Simulation summary

| Formula | Space group | Functional | Wavelength (dip in reflectance) [nm] | Reflectance (dip in reflectance) [%] |
|---|---|---|---|---|
| Pt6Sr2Ge3 | P-62m | r²SCAN | 460 | 49 |